Calculated properties

* Ag₂CdGeS₄ (Pna2₁), B_Ge defect: the study of a defect in DD-RSH-CAM (with r2SCAN's lattice and size correction) depth of the defect donor level below the conduction band edge (DD-RSH-CAM functional) 1.74 eV, defect acceptor ionization energy EA − EV from DD-RSH-CAM 0.98 eV, DD-RSH-CAM depth of the defect's deepest level from the nearer band edge 0.98 eV